the study of adsorption in BEEF-vdW (on RPBE's structures) run on NbCaN2 (10-14) surface (space group R-3m, rhombohedral) finished: BEEF-vdW error estimate for E_ads(O) = 0.33 eV